We ran r²SCAN on thallium bismuth oxide (TlBiO2) (space group No. 144) and found that its calculated density is 7.32 g cm⁻³ and its cohesion energy is 3.43 eV per atom.
We ran r²SCAN on rhodium niobium oxide (RhNbO4) (space group No. 35) and found that its calculated density is 6.42 g cm⁻³, its cohesion energy is 5.91 eV per atom and its electronic density of states at the Fermi level N(EF) is 0.033 per eV per atom.
When Sr2Hg2PbBi intermetallic (space group No. 156) (no spin) is calculated with r²SCAN, the calculated density is 8.52 g cm⁻³, the cohesion energy is 2.20 eV per atom and the electronic density of states at the Fermi level N(EF) is 0.521 per eV per atom.
We ran HSE06 on rubidium copper antimonide (Rb3Cu3Sb2) (space group No. 166) (no spin) and found that its calculated density is 4.44 g cm⁻³.
We ran r²SCAN on calcium europium fluoride (CaEu2F6) (space group No. 189) and found that its calculated density is 6.21 g cm⁻³, its energy relative to competing phases is 18 meV per atom and its cohesion energy is 5.43 eV per atom.
When scandium tantalum boride (ScTaB4) (space group No. 191) is calculated with r²SCAN, the calculated density is 7.89 g cm⁻³, the cohesion energy is 7.06 eV per atom and the electronic density of states at the Fermi level N(EF) is 0.13 per eV per atom.
We ran r²SCAN on KGdPd4 intermetallic (space group No. 216) and found that its calculated density is 8.99 g cm⁻³, its cohesion energy is 4.00 eV per atom and its electronic density of states at the Fermi level N(EF) is 0.44 per eV per atom.
When OsAsTe (space group No. 14) is calculated with r²SCAN, the calculated density is 10.83 g cm⁻³, the energy relative to competing phases is 60 meV per atom and the cohesion energy is 4.63 eV per atom. Experimentally, it has a density of 10.99 g/cm³ (arsenopyrite type, 298 K, X-ray density).